Calculated properties

rhombohedral Tm7S9 (R-3, no. 148) by r2SCAN meta-GGA -> root-mean-square Fermi velocity 6.65 10⁵ m/s, ratio of the middle to the lowest plasma frequency 2.3
trigonal IrTe2 (P-3m1, no. 164) by r2SCAN meta-GGA -> root-mean-square Fermi velocity 6.42 10⁵ m/s, plasma frequency along a 5.46 eV, plasma frequency along b 5.46 eV, plasma frequency along c 4.00 eV
orthorhombic Re4Mg2Si5 (Ibam, no. 72) by r2SCAN meta-GGA -> root-mean-square Fermi velocity 2.87 10⁵ m/s, plasma frequency along a 1.50 eV, plasma frequency along b 1.29 eV, plasma frequency along c 3.14 eV
rhombohedral Y2GeS (R-3m, no. 166) by r2SCAN meta-GGA -> root-mean-square Fermi velocity 5.59 10⁵ m/s, plasma frequency along a 2.54 eV, plasma frequency along b 2.54 eV, plasma frequency along c 2.11 eV
Ba2Nb5O9 (P4/mmm) by r2SCAN meta-GGA -> root-mean-square Fermi velocity 5.75 10⁵ m/s, plasma frequency along a 3.65 eV, plasma frequency along b 3.65 eV, plasma frequency along c 1.18 eV
tetragonal Rh2MnZr (P4/mmm, no. 123) by r2SCAN meta-GGA -> root-mean-square Fermi velocity 6.34 10⁵ m/s, plasma frequency along a 3.74 eV, plasma frequency along b 3.74 eV, plasma frequency along c 5.09 eV
cubic Ni5Hf (F-43m, no. 216) by r2SCAN meta-GGA -> root-mean-square Fermi velocity 2.22 10⁵ m/s, plasma frequency along a 2.84 eV, plasma frequency along b 2.84 eV, plasma frequency along c 2.84 eV
rhombohedral WHfC2 (R-3m, no. 166) by r2SCAN meta-GGA -> root-mean-square Fermi velocity 6.72 10⁵ m/s, plasma frequency along a 5.50 eV, plasma frequency along b 5.50 eV, plasma frequency along c 4.64 eV